Simulation summary

DFT (PBEsol) run on TiAs (P63/mmc) finished: cell volume V = 136.2 Å³, number of atoms in the cell = 8